According to r2SCAN+rVV10, Rb7Th2P6Se21 [P-1] has an energy above hull of 0.0 meV/atom, a cohesive energy of 3.65 eV/atom, a density of 4.39 g/cm³ and a formation energy with spin-orbit coupling of -0.971 eV/atom.